Computed values

| crystal | symmetry | case | theory | remark | result |
|---|---|---|---|---|---|
| ScAgBaSe3 | P21/m | Mg-for-Sc substitution | HSE06 | - | transition level above valence band (0/-1) 0.03 eV; transition level below conduction band (0/-1) 1.39 eV |
| Cu2SiTe3 | Cc | Cu vacancy defect, 4a (0.01, 0.25, 0.5) | r2SCAN+rVV10 with HSE06 band edges | - | transition level above valence band (0/-1) 0.03 eV; transition level below conduction band (0/-1) 0.84 eV |
| ordered CdSe0.5S0.5 | P3m1 | S vacancy defect | HSE06 | further charges may be stable | transition level above valence band (+2/0) 1.10 eV; transition level below conduction band (+2/0) 0.63 eV |
| m-HfO2 | - | pair made of a Zr-for-Hf substitution and a Ba-for-Hf substitution | r2SCAN | the host may rearrange around Ba_Hf–Zr_Hf(0) | transition level above valence band (0/-2) 0.79 eV |
| ScGa7N8 | Cm | Mg on Sc's site | r2SCAN with HSE06 band edges | further charges may be stable | transition level above valence band (0/-1) 0.68 eV; transition level below conduction band (0/-1) 2.70 eV |
| BaZrO3 | R-3c | Zr on Ba's site | DD-RSH-CAM | - | transition level above valence band (+2/+1) 4.67 eV; transition level below conduction band (+2/+1) 1.16 eV; transition level above valence band (+1/0) 5.31 eV; transition level below conduction band (+1/0) 0.51 eV; transition level above valence band (0/-1) 5.47 eV; transition level below conduction band (0/-1) 0.36 eV |
| ordered Mg0.75Hg0.25S | P-43m | Hg on the Mg site | DD-RSH-CAM | - | transition level above valence band (+2/0) 0.91 eV; transition level below conduction band (+2/0) 2.90 eV |
| ordered ZnSe0.5S0.5 | P3m1 | Gd-for-Zn substitution, 1a (0, 0, 0) | HSE06 | 4f levels left out | transition level above valence band (+1/0) 2.63 eV; transition level below conduction band (+1/0) 0.03 eV |